BaCa<sub>3</sub>Se<sub>4</sub> (I4/mmm) was studied in PBEsol+D3 (remark: doubtful: it includes the strain energy of another functional's geometry), where its total-energy difference E − E(ordered P4/mmm) equals 4.343 meV atom⁻¹.